DFT results

[r2SCAN meta-GGA] orthorhombic Ca3AgAu2 (Cmmm): B_0 = 50 GPa
[r²SCAN+D3(BJ)] monoclinic Bi4Se4Br3Cl (Cm): m_e* = 0.35 m0
[r2SCAN meta-GGA] orthorhombic Ag14AuIn (Amm2): number of electrons in occupied 4d states per Ag atom = 9.9, E_F-referenced center of mass of the occupied Ag 4d partial DOS = -4.81 eV, number of electrons in occupied 5d states per Au atom = 9.8, E_F-referenced center of mass of the occupied Au 5d partial DOS = -4.67 eV, number of electrons in occupied 5s states per In atom = 1.4, E_F-referenced center of mass of the occupied In 5s partial DOS = -6.13 eV
[r²SCAN+rVV10] orthorhombic CsK3Se2 (Pmc21): hole effective mass along the a axis = 2.2 m0, effective mass of holes in the c direction = 3.8 m0, b-axis hole effective mass = 19 m0
[HSE06 hybrid DFT] orthorhombic Li5NBr2 (Immm), under +1.12% shear between [010] and [100]: lowest optical phonon frequency at Γ (imaginary shown as negative) = 78.86 cm-1
[HSE06 with spin–orbit coupling] ZnGa2GeN4 (I-42m), electrons: 900 K Seebeck coefficient when doped to 1e+18 carriers per cubic centimeter = -435 μV/K, 900 K Seebeck coefficient when doped to 1e+19 carriers per cubic centimeter = -243 μV/K, 900 K Seebeck coefficient when doped to 1e+20 carriers per cubic centimeter = -89 μV/K
[r2SCAN meta-GGA] tetragonal LiPt2H7 (I4/mmm): E_f = -0.16 eV per atom
[r²SCAN+U] monoclinic MnVF7 (C2/m): E_f = -2.87 eV per atom